First-principles data

Mg4Ag2Zn2Ga in P-1
functional: DFT (r2SCAN)
cell volume V: 162.7 Å³
number of atoms in the cell: 9